[HSE06] amorphous Si2N2O, interstitial Ca (remark: this method missed its lab check in oxides; a learned potential made the glass; only 3 of 6 sites gave a value): trap level σ over sites (vertical transition +1 → +2, energies from Ev) = 1.09 eV, trap level σ over sites (vertical transition 0 → +1, energies from Ev) = 0.58 eV
[r²SCAN+rVV10] C10H19Cl2N5O2 in P21: E above hull = 134 meV per atom, atomisation energy per atom = 4.40 eV atom⁻¹, calculated density = 1.43 g/cm^3
[r²SCAN shifted to the HSE06 gap+SOC] CsTl2Sc3F12 in R-3m: energy at which direct absorption first reaches 1 per micrometre = 6.35 eV, computed offset of the absorption onset above the band gap = 0.22 eV, energy at which direct absorption first reaches 10 per micrometre = 6.44 eV, direct absorption coefficient at 589 nm = 0.00 per μm, η_max of an ideal 0.5 μm thick solar cell (direct transitions only) = 0.0 %
[SevenNet-0 (machine-learned potential)] CaLaPtCu in Amm2: lowest optical-branch frequency at the BZ center (negative for an imaginary mode) = 61.98 1/cm
[r2SCAN] Na2ZnSnSe3S in Cm: CBM effective mass = 0.22 mₑ
[r²SCAN+rVV10] InSe on PbI2: areal binding energy = 9.50 meV/Å², vdW gap width = 3.64 Å
[r2SCAN] GdMg in P4/mmm, 155Gd Mössbauer spectrum: δ(Gd) relative to the SmPd3 source = 0.28 mm/s, quadrupole coupling eQV_zz at the Gd site = 1.03 mm/s, EFG Vzz (Gd) = 2.35 ×10²¹ V/m², ηQ(Gd) = 0.00
[r2SCAN] BaBe(PO4)F in Cc: magnetic moment per atom = 0.00 Bohr magnetons per atom
[r²SCAN+SOC] Zr2FePdSb2 in I-42d (remark: The undoped crystal's own electrons and holes change the coefficient by 10 μV/K or more up to 10¹⁸ per cm³ at 600 K and up to 10¹⁹ at 900 K, and the second set's often at heavier doping and lower temperature too. Those values, of which some even have their sign reversed, hang on the gap, and on giving electrons and holes the same relaxation time. HSE06 gives these bands a gap of 1.12 eV): intrinsic σ/τ along the a axis at 600 K = 0.0042 ×10¹⁸ per Ω m s, intrinsic σ/τ along the a axis at 900 K = 0.12 ×10¹⁸ per Ω m s, conductivity-to-relaxation-time ratio (undoped, c direction, 600 K) = 0.0017 ×10¹⁸ per Ω m s, conductivity-to-relaxation-time ratio (undoped, c direction, 900 K) = 0.045 ×10¹⁸ per Ω m s
[r2SCAN] PdSnF6 in P-31c: single-axis rms displacement u_rms (Pd, 298 K) = 0.090 Å, single-axis rms displacement u_rms (Sn, 298 K) = 0.084 Å, single-axis rms displacement u_rms (F, 298 K) = 0.122 Å
[HSE06] Sc2SeS2 in Immm, V_Sc defect: ε(+/-) − Ev = 0.87 eV, Ec − ε(+/-) = 1.26 eV, ε(-/3-) − Ev = 0.88 eV, Ec − ε(-/3-) = 1.24 eV
[r²SCAN+rVV10 shifted to the HSE06 gap] C12H21BrO3 in P-1: long-wavelength index of refraction = 1.62, ε_inf = 2.63, index of refraction at 589 nm = 1.64, long-wavelength birefringence = 0.084, birefringence at 589 nm = 0.090, Abbe's number = 59